Computed values

Crystal, Space group, Functional, Remark, Result
Ga6RbCs, "Cm, No. 8", PBEsol, -, volume of the conventional unit cell 1209 Å³; number of formula units Z 6
ordered GaSb0.5As0.5, "Cmmm, No. 65", r2SCAN, doubtful: two programs disagree under PBEsol, volume of the conventional unit cell 434.2 Å³; number of atoms in the cell 16
CuAu4, "I4/mmm, No. 139", PET-MAD-S 1.6 (machine-learned potential), -, volume of the conventional unit cell 165.5 Å³; number of formula units Z 2
AlNi2Mo, "P4/mmm, No. 123", LDA, -, volume of the conventional unit cell 47.38 Å³; number of formula units Z 1; volume per atom 11.85 Å³
Hf3ZrO8, "C222, No. 21", MACE-MPA-0 (machine-learned potential), -, volume of the conventional unit cell 346.6 Å³; number of formula units Z 2
WCs2NBr5, "I4mm, No. 107", HSE06, -, volume of the conventional unit cell (18 atoms) 649.6 Å³
LiSbS2, "Pnma, No. 62", r2SCAN+D3(BJ), -, volume of the conventional unit cell (16 atoms) 347.6 Å³; volume per atom 21.72 Å³
MgHg4Se5, I-4m2, PBEsol, -, volume of the conventional unit cell 565.6 Å³; number of atoms in the cell 20
Li2TaNbO6, R3, MACE-MPA-0+D3(BJ) (machine-learned potential), -, volume of the conventional unit cell (hexagonal axes) 319.6 Å³; number of formula units Z 3
Ge3Si, P3m1, MACE-MPA-0 (machine-learned potential), -, volume of the conventional unit cell 181.5 Å³; number of formula units Z 2
HfGe, "Fm-3m, No. 225", r2SCAN-L, -, volume of the conventional unit cell 159.1 Å³; number of atoms in the cell 8
PtLaSb, "Cmcm, No. 63", PBEsol, -, volume of the conventional unit cell 295.2 Å³; number of atoms in the cell 12; volume per atom 24.60 Å³
Zn2Mg3Cu, "Amm2, No. 38", SevenNet-0 (machine-learned potential), -, volume of the conventional unit cell 217.5 Å³; number of atoms in the cell 12; volume per atom 18.12 Å³
AlCoSr2O5, "Ima2, No. 46", PBE+U, -, volume of the conventional unit cell (Z = 4) 479.9 Å³
PuBi2Rb3S6, "C2/m, No. 12", r2SCAN+rVV10, -, volume of the conventional unit cell 681.6 Å³; number of formula units Z 2; volume per atom 28.40 Å³
AlSc2N3, "P21/m, No. 11", r2SCAN, -, volume of the conventional unit cell (Z = 2) 125.1 Å³; volume per atom 10.42 Å³